In6PSb5 (C222) by r2SCANh -> unit-cell volume (24 atoms) 795.0 Å³
CuHg2GaSe4 (I-42m) by PET-OMat-S (machine-learned potential) -> unit-cell volume (Z = 2) 423.1 Å³
Cd2Hg2SeTe3 (R3m) by DFT-PBEsol -> unit-cell volume (hexagonal axes) 786.7 Å³, number of formula units Z 3
CsSbS2 (P21/c) by DFT-r2SCAN -> unit-cell volume (16 atoms) 542.4 Å³, volume per atom 33.90 Å³